DFT results

1. TiN(100) (Fm-3m) on KBrO3(11-20) (R3m): r²SCAN+rVV10 shortest distance across 1.65 Å, interface dipole -1.83 eV
2. Fm-3m Ni(100) on I4/mmm Sr2TiO4(001): r²SCAN+rVV10 shortest distance across 2.01 Å, interface dipole 3.26 eV
3. PtSi(100) (Pnma) on 4H SiC(0001)A: r²SCAN+rVV10 shortest distance across 1.86 Å, interface dipole 1.26 eV
4. Mg(10-10) (P63/mmc) on Nd2O2Te(103) (I4/mmm): r²SCAN+rVV10 shortest distance across 1.99 Å, interface dipole 0.685 eV
5. WN(0001) (P-6m2) on Na2Te(111) (Fm-3m), fit 2: r²SCAN+rVV10 shortest distance across 2.89 Å, interface dipole 3.51 eV
6. Rh2P(100) (Fm-3m) on Sb2Se3(100) (Pnma): r²SCAN+rVV10 shortest distance across 2.39 Å, interface dipole -0.00811 eV
7. Pd(100) (Fm-3m) on SrGd2O4(001) (Pnma): r²SCAN+rVV10 shortest distance across 2.02 Å, interface dipole 1.31 eV
8. Pd(100) (Fm-3m) on Rb2PaF7(11-1) (C2/c): r²SCAN+rVV10 shortest distance across 2.24 Å, interface dipole 1.37 eV
9. TiTc(110) (Pm-3m) on AlSb(110) (F-43m): r²SCAN+rVV10 shortest distance across 2.51 Å, interface dipole 0.198 eV
10. Sb2Te(0001) (P-3m1) on ZnTe(111)B (F-43m): r²SCAN+rVV10 shortest distance across 2.55 Å, interface dipole -0.69 eV
11. Cu3TaSe4(100) (P-43m) on SiO2(001) (I-42d): r²SCAN+rVV10 shortest distance across 1.80 Å, interface dipole -1.52 eV
12. Au(111) (Fm-3m) on Bi2Se3O10(110) (C2/c): r²SCAN+rVV10 shortest distance across 2.34 Å, interface dipole 0.226 eV